Simulation summary

DFT (PBEsol) predicts that HgKCl3 (Pm-3m, cubic) has a unit cell volume (Z = 1) of 142.7 Å³ and a volume per atom of 28.53 Å³.

DFT (PBEsol) predicts that Sn4Fe3 (C2/m, monoclinic) has a conventional cell volume (Z = 2) of 250.5 Å³.

DFT-LDA gives Al9Ni2TiPt3 (R3, rhombohedral) a volume of the unit cell (hexagonal axes) of 690.2 Å³ and a number of formula units Z of 3.

DFT (PBEsol) gives Be4MgBa (P6/mmm, hexagonal) a unit-cell volume of 103.5 Å³ and a number of atoms in the cell of 6.

PET-MAD-S 1.6 (machine-learned potential) gives AuAgCs2Te2 (P-6m2, hexagonal) a volume of the conventional unit cell (Z = 1) of 222.8 Å³ and a volume per atom of 37.14 Å³.

PET-OMAD-S (machine-learned potential) predicts that VTaP2 (C2, monoclinic) has a unit cell volume of 343.2 Å³ and a number of atoms in the cell of 24.

r²SCAN+rVV10 gives germanium ditelluride (I4/mmm, tetragonal) a unit cell volume (12 atoms) of 355.3 Å³ and a volume per atom of 29.61 Å³.

DFT (PBEsol) gives Ag2YSi2 (I4/mmm, tetragonal) a cell volume (Z = 2) of 178.6 Å³.